Calculated properties

formula; symmetry; method; result
Li2MnGeCl6; R3; r²SCAN+U; unit cell volume (hexagonal axes, 30 atoms) 641.4 Å³
SSeZn₂; P3m1; SevenNet-0 (machine-learned potential); "unit-cell volume 87.67 Å³; number of atoms in the cell 4"